Calculated properties

Formula & Symmetry & System & Functional & Static refractive index (HSE06, independent-particle approximation) & Long-wavelength birefringence in the independent-particle approximation with HSE06 bands \\
\hline
stannite Cu2CdSiTe4 & I-42m & wavelength: 248 & HSE06 with independent particles, at long wavelengths & 2.94 & 0.072 \\
SrO$_{2}$ & P$\bar{6}$m2 & wavelength: 589 & HSE06 with independent particles, at long wavelengths & 1.66 & 0.168 \\